Calculated properties

Formula & Symmetry & Case & Method & Result \\
\hline
Ga5PAsSb3 & R3m & -1.6% biaxial strain in the (10-10) plane & DFT (PBEsol) & energy difference ΔE with respect to the unstrained lattice 4.769 meV per atom; average of the two in-plane principal stresses (tension taken as positive) -1.926 GPa \\
Sr2NiRhSn4 & Amm2, orthorhombic & - & DFT (r2SCAN) & cell volume per atom 24.2 Å³/atom \\